DFT results

Task: estimate the r2SCAN+rVV10 result for antifluorite rubidium selenide.
Answer: pressure coefficient of the highest-frequency mode 12.4 cm-1/GPa, Grüneisen constant of the highest-frequency vibration 1.90, γ_min for phonon modes with ω ≥ 50 cm-1 1.4 and bulk modulus (K) 16 GPa

Q: What does r2SCAN+rVV10 give for amorphous Te86As7Sb7 (remark: a learned potential made the glass; its conductivities tend to be high)?
A: The amorphous limit of thermal conductivity (Cahill–Pohl) at room temperature is 0.23 W/(m·K), the Cahill-Pohl lower limit to the thermal conductivity at high T is 0.23 W/(m·K), the longitudinal acoustic velocity is 2.19 km/s and the transverse sound speed cT is 1.18 km/s.